{"formula": "ZrSiS (zirconium silicon sulfide)", "sg": "P4/nmm", "xc": "DFT (LDA)", "ΔHf [eV atom⁻¹]": -1.38}
{"formula": "Ga6Cr4Se15", "sg": "Cm", "xc": "DFT (r2SCAN)", "ΔHf [eV atom⁻¹]": -0.71}
{"formula": "Cs4Ge(P2Se6)2", "sg": "Pca21", "xc": "DFT (LDA)", "ΔHf [eV atom⁻¹]": -0.56}
{"formula": "C17H15ClO", "sg": "P-1", "xc": "r2SCAN+rVV10", "ΔHf [eV atom⁻¹]": -0.09}